DFT results

At the r2SCAN+rVV10 with HSE06 band edges level, silver at the mercury position (Ag_{Hg}) in CsLiHgTe₂ (space group I4̄m2) (in the growth environment that most promotes this defect) (remark: further charges may be stable) shows a defect formation energy at mid-gap of -0.03 eV. According to r2SCAN with HSE06 band edges, a vacant selenium site (Va_{Se}) in Zn₃BeSe₄ (space group P4̄3m) (in the growth environment that most promotes this defect) has a defect formation energy at mid-gap of 2.04 eV. According to r2SCAN with HSE06 band edges, promethium at the copper position (Pm_{Cu}) in Cu₂SiSeS₂ (space group Imm2) (in the growth environment that most promotes this defect) (remark: further charges may be stable) has a defect formation energy at mid-gap of 3.10 eV. According to r2SCAN with HSE06 band edges, a nitrogen interstitial (Nᵢ) in cubic Cu₃N (at the chemical potentials of the host's decomposition phases) (remark: further charges may be stable) has a defect formation energy at mid-gap of 3.88 eV. At the r2SCAN with HSE06 band edges level, promethium at the gallium position (Pm_{Ga}) in GaAlF₆ (space group R3̄) (in the growth environment that most promotes this defect) (remark: further charges may be stable) shows a defect formation energy at mid-gap of 1.67 eV. At the r2SCAN+rVV10 with HSE06 band edges level, hydrogen at an interstitial site (Hᵢ) in Cs₂LiScCl₆ (space group R3̄m) (in the growth environment that most promotes this defect) shows a defect formation energy at mid-gap of 1.74 eV. At the r2SCAN with HSE06 band edges level, an oxygen interstitial (Oᵢ) in Li₂W₂O₇ (space group P1̄) (in the growth environment that most promotes this defect) shows a defect formation energy at mid-gap of 2.19 eV. According to r2SCAN with HSE06 band edges, Zr on Sm's site in Sm(SeO3)Cl (space group Pnma) (in equilibrium with the phases into which the crystal would decompose) (remark: further charges may be stable) has a defect formation energy at mid-gap of 1.84 eV. At the r2SCAN with HSE06 band edges level, a nitrogen interstitial (Nᵢ) in Mg₂GaPN₄ (space group Pmn2₁) (in the growth environment that most promotes this defect) shows a defect formation energy at mid-gap of 3.57 eV. According to r2SCAN+rVV10 with HSE06 band edges, a selenium antisite on the molybdenum site (Se_{Mo}) in bulk Janus 3R-MoSeS (in the growth environment that most promotes this defect) has a defect formation energy at mid-gap of 3.35 eV. According to r2SCAN with HSE06 band edges, a lanthanum antisite on the strontium site (La_{Sr}) in SrLaGaO₄ (space group I4mm) (in the growth environment that most promotes this defect) (remark: further charges may be stable) has a defect formation energy at mid-gap of -0.76 eV. At the r2SCAN with HSE06 band edges level, a vacant fluorine site (Va_{F}) in YAlF₆ (space group Fm3̄m) (in the growth environment that most promotes this defect) shows a defect formation energy at mid-gap of -0.37 eV.